Simulation summary

monoclinic Ba$_{2}$SrTaO$_{6}$ (P2$_{1}$/c, monoclinic)
functional: r²SCAN
field gradient Vzz (Ba): -5.96 ×10²¹ V/m²
field gradient's asymmetry (Ba): 0.23
quadrupole coupling size (Ba): 34.0 MHz
highest NQR line (Ba): 17.2 MHz
field gradient Vzz (Sr): 2.43 ×10²¹ V/m²
field gradient's asymmetry (Sr): 0.73